DFT results

Within PET-OMat-S (machine-learned potential), Fe3PtCo2 in P4/mmm is found to have a unit-cell volume of 73.89 Å³, a number of formula units Z of 1 and a volume per atom of 12.32 Å³.

Within r²SCAN, MnZr24W7N48 in Cm, No. 8 is found to have a volume of the unit cell of 1989 Å³, a number of formula units Z of 2 and a volume per atom of 12.43 Å³.

Within PBE+D3(BJ), HfSnS4 in P-3m1, No. 164 is found to have a cell volume V (Z = 1) of 132.2 Å³.

LiCa4B3N6 in Im-3m, No. 229 was studied in r²SCAN, where its conventional cell volume equals 355.6 Å³ and its number of formula units Z equals 2.

Within PBEsol+D3(BJ), InGa3As4 in P-4m2, No. 115 is found to have a unit-cell volume of 186.3 Å³, a number of formula units Z of 1 and a volume per atom of 23.29 Å³.

HfPd6In in P4/mmm, No. 123 was studied in HSE06, where its unit cell volume (Z = 1) equals 127.4 Å³.

Within GFN1-xTB (tight binding), AlGa3N4 in Amm2, No. 38 is found to have a unit cell volume of 214.9 Å³, a number of formula units Z of 2 and a volume per atom of 13.43 Å³.

MgSnSi2O7 in C2, No. 5 was studied in r2SCAN+D3(BJ), where its unit cell volume equals 245.6 Å³ and its number of atoms in the cell equals 22.

Within GGA-PBE, body-centered tetragonal indium metal is found to have a unit cell volume of 55.36 Å³ and a number of atoms in the cell of 2.

HfTi4N5 in R-3m, No. 166 was studied in PET-OMAD-S (machine-learned potential), where its unit cell volume (hexagonal axes) equals 291.3 Å³ and its number of formula units Z equals 3.

ZrTe2 in R-3m was studied in r2SCAN+D3(BJ), where its unit-cell volume (hexagonal axes, 9 atoms) equals 287.6 Å³.

Within LDA, In2GaAlN4 in Pm, No. 6 is found to have a unit cell volume of 103.5 Å³, a number of formula units Z of 1 and a volume per atom of 12.93 Å³.

Within r²SCAN, Ni7Ge2Si in I4/mmm, No. 139 is found to have a unit cell volume (Z = 2) of 240.8 Å³.

Within r2SCAN+SOC, Li2CaThTe4 in P2/m, No. 10 is found to have a unit-cell volume (Z = 1) of 244.1 Å³.

KAuMnS2 in I-4m2, No. 119 was studied in PET-OMat-S (machine-learned potential) (remark: not the ground state), where its volume of the conventional unit cell (10 atoms) equals 232.4 Å³.

Within r²SCAN, Ta2Zn3Al14Si in R-3m, No. 166 is found to have a unit-cell volume (hexagonal axes, Z = 3) of 940.8 Å³.

Within PET-OMat-S (machine-learned potential), CaIrGa3 in I4mm, No. 107 is found to have a unit cell volume of 200.2 Å³ and a number of formula units Z of 2.

PAsO4 in Pnma, No. 62 was studied in MACE-MPA-0+D3(BJ) (machine-learned potential), where its unit cell volume equals 310.7 Å³ and its number of formula units Z equals 4.

Within r2SCAN+rVV10, KZnAs in P4/nmm, No. 129 is found to have a conventional cell volume of 141.9 Å³ and a number of formula units Z of 2.

chalcopyrite copper gallium selenide in I-42d, No. 122 was studied in GGA-PBE, where its conventional cell volume (Z = 4) equals 365.1 Å³.

Within PET-OMat-S (machine-learned potential), BeGeSb2 in I-42d, No. 122 is found to have a volume of the conventional unit cell (16 atoms) of 416.8 Å³.

NbVO4 in Cmmm, No. 65 was studied in GGA-PBE, where its unit cell volume equals 133.8 Å³ and its number of formula units Z equals 2.

Within r2SCAN+rVV10, K2Hg3Se4 in Ibam, No. 72 is found to have a cell volume V (Z = 4) of 1044 Å³.

CsAgDyCl5 in C2/c, No. 15 was studied in r2SCAN+rVV10, where its cell volume (Z = 4) equals 993.6 Å³ and its volume per atom equals 31.05 Å³.

Within GGA-PBE, CaMnSb2 in I4/mmm (remark: not the ground state) is found to have a unit cell volume of 403.6 Å³, a number of atoms in the cell of 16 and a volume per atom of 25.23 Å³.

Within r2SCAN+rVV10, C6H10CuN2O6S in P-1, No. 2 is found to have a cell volume of 512.7 Å³ and a number of atoms in the cell of 52.

Within r²SCAN, Sr2PbO4-type cadmium orthostannate is found to have a volume of the unit cell (Z = 2) of 177.5 Å³.

Al4Sb3P in P-43m was studied in GGA-PBE, where its cell volume V equals 222.0 Å³ and its number of formula units Z equals 1.

Within r²SCAN, Sc2Hf7N10 in P-1, No. 2 is found to have a cell volume of 227.8 Å³ and a number of formula units Z of 1.

Within GFN1-xTB (tight binding), SnSiGe2 in P-4m2, No. 115 is found to have a volume of the unit cell of 101.0 Å³ and a number of atoms in the cell of 4.

Within PBE+U, W2MnAlO8 in Pc is found to have a unit cell volume of 269.3 Å³ and a number of atoms in the cell of 24.

SrLaPt2P2 in P-3m1, No. 164 was studied in SOGGA, where its cell volume equals 124.7 Å³, its number of atoms in the cell equals 6 and its volume per atom equals 20.78 Å³.